{"compound": "Ru2Al3", "space_group": "I4/mmm", "method": "r2SCAN meta-GGA", "elastic constant (C11) [GPa]": 353, "elastic constant (C12) [GPa]": 128, "elastic constant (C13) [GPa]": 121, "elastic constant (C33) [GPa]": 312, "elastic constant (C44) [GPa]": 127, "elastic constant (C66) [GPa]": 138}
{"compound": "sodium titanium vanadium oxide (NaTiVO5)", "space_group": "C2/c, monoclinic", "method": "r2SCAN meta-GGA", "energy above hull [meV/atom]": 5, "cohesive energy [eV/atom]": 5.89, "density [g/cm³]": 3.38}
{"compound": "Hf2TiS2Se4", "space_group": "P3m1, trigonal", "system": "-4.5% biaxial strain parallel to (0001)", "method": "MGGAC", "calculated band gap [eV]": 0.00}
{"compound": "TaNb2Mo3 intermetallic", "space_group": "P4/mmm, tetragonal", "method": "r2SCAN meta-GGA", "shear modulus [GPa]": 77.9, "Young's modulus [GPa]": 210, "Poisson ratio": 0.35, "density [g/cm³]": 10.9, "hydrostatic bulk modulus [GPa]": 231, "universal anisotropy index": 0.73}
{"compound": "Ag15MgSiP15N32", "space_group": "P1", "method": "r2SCANh", "volume [Å³/atom]": 10.9}
{"compound": "ordered Ra2CuO2I0.5Br0.5", "space_group": "P2/m, monoclinic", "method": "r2SCAN+rVV10", "electrons per atom (filled shells, Cu 3d)": 9.5, "band centre from the valence band top (filled shells, Cu 3d) [eV]": -1.50, "electrons per atom (filled shells, O 2p)": 5.4, "band centre from the valence band top (filled shells, O 2p) [eV]": -2.53, "electrons per atom (filled shells, I 5p)": 5.7, "band centre from the valence band top (filled shells, I 5p) [eV]": -2.86}
{"compound": "Ta3GaC2", "space_group": "P63/mmc", "system": "neutral Ga vacancy, 48-atom cell, from the pure elements", "method": "SevenNet-l3i5 (machine-learned potential)", "formation energy [eV]": 2.17}
{"compound": "Au5Zn5Al2 intermetallic", "space_group": "R-3m, rhombohedral", "method": "r2SCAN meta-GGA", "width of hyperbolic range [eV]": 0.00, "mean interband ε2 from 800 to 2500 nm": 47}
{"compound": "rubidium copper scandium bromide (RbCuScBr6)", "space_group": "P1, triclinic", "method": "r2SCAN+U+rVV10", "net magnetic moment [μB/atom]": 0.00}
{"compound": "lanthanum molybdenum oxide (La2MoO5)", "space_group": "P4/m, tetragonal", "method": "r2SCAN+U", "formation energy [eV/atom]": -3.16}
{"compound": "tungsten palladium nickel germanide (WPd2NiGe2)", "space_group": "P-4m2, tetragonal", "system": "at 3 gigapascals", "method": "r2SCAN meta-GGA", "volume [Å³/atom]": 14.7}
{"compound": "BaAu2SnS4", "space_group": "C2221", "system": "Sn on Ba's site, in the growth that favours it most", "method": "r2SCAN+rVV10 with HSE06 band edges", "remark": "further charges may be stable", "formation energy with Fermi level in mid gap [eV]": 1.00}
{"compound": "Ga2AlBP4", "space_group": "Amm2, orthorhombic", "system": "uniaxially strained by -3% along [010]", "method": "MACE-MPA-0 (machine-learned potential)", "energy relative to the unstrained cell [meV/atom]": 6.856, "uniaxial stress, positive in tension [GPa]": -3.956}
{"compound": "HfTi3Si2C6", "space_group": "P3m1", "system": "+1.5% biaxial strain in the (0001) plane", "method": "r2SCAN meta-GGA", "remark": "doubtful", "mean electronic relative permittivity": 13.22, "long-wavelength refractive index (mean over directions)": 3.636}
{"compound": "C14H12N4O4", "space_group": "P-1, triclinic", "method": "r2SCAN+rVV10", "electrons per atom (filled shells, C 2p)": 2.5, "band centre from the valence band top (filled shells, C 2p) [eV]": -6.06, "electrons per atom (filled shells, H 1s)": 0.6, "band centre from the valence band top (filled shells, H 1s) [eV]": -6.40, "electrons per atom (filled shells, O 2p)": 4.5, "band centre from the valence band top (filled shells, O 2p) [eV]": -4.70}
{"compound": "LuPoBr", "space_group": "Pmmn, orthorhombic", "method": "r2SCAN+rVV10", "band centre from the valence band top (filled shells, Br 4p) [eV]": -4.04}
{"compound": "RuTe2(100)/BeO(11-20) junction", "method": "r2SCAN+rVV10", "work of separation [J/m²]": 0.387, "shortest distance across [Å]": 2.90, "interface dipole [eV]": -0.0561}
{"compound": "CaAgZn intermetallic", "space_group": "C2/m, monoclinic", "method": "r2SCAN meta-GGA", "permittivity at 633 nm (ε1)": -13, "permittivity at 633 nm (ε2)": 16}
{"compound": "Ga4AlBN6", "space_group": "R3", "method": "r2SCAN meta-GGA", "lowest optical phonon at the zone centre (negative if imaginary) [cm⁻¹]": 165.7}
{"compound": "ordered Ga2Si0.5Ge0.5Se", "space_group": "I-4, tetragonal", "method": "HSE06 hybrid DFT", "hole mass (harmonic mean over directions) [m_e]": 0.181, "shear modulus (Hill average) [GPa]": 36.42, "Young's modulus (Hill average) [GPa]": 90.99, "highest zone-centre vibration of the computed cell [cm⁻¹]": 395.9, "energy of mixing from Ga2SiSe and Ga2GeSe in the I-42d structure [meV/atom]": 0.437, "Poisson's ratio (Hill average)": 0.249}
{"compound": "Y8N7", "space_group": "Fm-3m", "method": "r2SCAN meta-GGA", "density [g/cm³]": 5.69, "energy above competing phases [meV/atom]": 20, "cohesive energy [eV/atom]": 6.25, "states at Fermi level [per eV per atom]": 0.16}
{"compound": "cesium titanium chloride (CsTi2Cl7)", "space_group": "P21/m, monoclinic", "system": "(100) face, top layer Cs, then Cl", "method": "r2SCAN+U+rVV10", "outer atoms move out from slab middle (Cs) [Å]": -0.30}
{"compound": "sodium chromium fluoride (NaCrF6)", "space_group": "Pnma, orthorhombic", "system": "(101) face", "method": "r2SCAN+U+rVV10", "surface ionization energy [eV]": 8.76}
{"compound": "MgNb2C", "space_group": "P63/mmc", "method": "r2SCAN meta-GGA", "states at the Fermi level per eV per atom of its element (Nb 4d)": 0.56, "states at the Fermi level per eV per atom of its element (C 2p)": 0.041}